Q: What does GGA-PBE give for Cu2InGaO4 [P-3m1]?
A: The conventional cell volume is 102.4 Å³, the number of formula units Z is 1 and the volume per atom is 12.80 Å³.

Task: estimate the r²SCAN result for Sm2O(O2)2 [P4/mbm, no. 127].
Answer: conventional cell volume 193.2 Å³ and number of atoms in the cell 14

Q: What does PET-OMat-S+D3(BJ) (machine-learned potential) give for C2H6N10S2 [P-1, no. 2]?
A: The conventional cell volume (20 atoms) is 211.5 Å³.

Task: estimate the PBE+U result for La3Fe5SiO14 [P3, no. 143].
Answer: conventional cell volume (Z = 1) 306.6 Å³

Task: estimate the r2SCAN+U result for Mn2HfV2O6 [Pnma, no. 62].
Answer: conventional cell volume 499.8 Å³ and number of atoms in the cell 44

Q: What does GGA-PBEsol give for SrCa3SiGe [Pm, no. 6]?
A: The conventional cell volume is 339.8 Å³ and the number of atoms in the cell is 12.

Q: What does r2SCAN+rVV10 give for Ga4N2PSb [R3m, no. 160]?
A: The conventional cell volume (hexagonal axes) is 412.1 Å³ and the number of atoms in the cell is 24.

Task: estimate the PET-MAD-S 1.6 (machine-learned potential) result for 6H-Ba4Ta2O9 [P63/m, no. 176].
Answer: conventional cell volume (30 atoms) 531.0 Å³

Task: estimate the r²SCAN result for CaSiF6 [R-3].
Answer: conventional cell volume (hexagonal axes, 24 atoms) 324.1 Å³

Q: What does MACE-MPA-0 (machine-learned potential) give for SrAlO3 [Pm-3m]?
A: The conventional cell volume is 57.53 Å³ and the number of atoms in the cell is 5.

Task: estimate the LDA result for FePd [R-3m, no. 166].
Answer: conventional cell volume (hexagonal axes) 76.88 Å³, number of formula units Z 3 and volume per atom 12.81 Å³

Q: What does MACE-MPA-0 (machine-learned potential) give for CrSb2 [Fdd2, no. 43]?
A: The conventional cell volume is 548.4 Å³, the number of formula units Z is 8 and the volume per atom is 22.85 Å³.